Computed values

According to r2SCAN+rVV10, the (110) surface of Fe2RuTe3Se3 (space group P2_12_12_1, no. 19) (spin-paired calculation) has an E_surf of 1.25 J/m². At the r²SCAN level, Zr6Zn6N (space group Fd-3m, no. 227) shows a bulk modulus of 122 GPa. At the r²SCAN level, Sr2Pd3CuAl4 (space group P-4m2, no. 115) shows a Pd 4d orbital occupancy per atom of 9.4, an occupied Pd 4d band centre relative to EF of -3.61 eV, a Cu 3d orbital occupancy per atom of 9.8, an occupied Cu 3d band centre relative to EF of -3.35 eV, an Al 3p orbital occupancy per atom of 2.3 and an occupied Al 3p band centre relative to EF of -2.61 eV. According to r²SCAN, Mg2InSbN4 (space group Pmn21) has an In quadrupolar coupling constant CQ (absolute value) of 59.0 MHz, a max. NQR freq. (In) of 9.31 MHz, a principal component of the electric field gradient at the antimony site of 0.50 ×10²¹ V/m², an EFG asymmetry (Sb) of 0.55, a Sb quadrupolar coupling constant CQ (absolute value) of 6.51 MHz and a max. NQR freq. (Sb) of 1.86 MHz. At the r²SCAN level, magnesium germanium nitride (MgGeN2) (space group I-42d, no. 122) (remark: without LO-TO splitting) shows a highest Γ-point phonon frequency of 756 cm^-1. At the SevenNet-0 (machine-learned potential) level, Zn2Pd3Pt3 (space group Pmmm, no. 47) (remark: without LO-TO splitting) shows a highest Γ-point phonon frequency of 177 cm^-1. According to r²SCAN, Y2GaSe (space group Cmcm, no. 63) has a mean atomic volume of 23.9 A^3/atom. According to r²SCAN, Ti3CrC2As2 (space group P3m1, no. 156) has an As 4s orbital occupancy per atom of 1.6, an occupied As 4s band centre relative to EF of -11.41 eV, an As 4p orbital occupancy per atom of 3.7 and an occupied As 4p band centre relative to EF of -3.55 eV.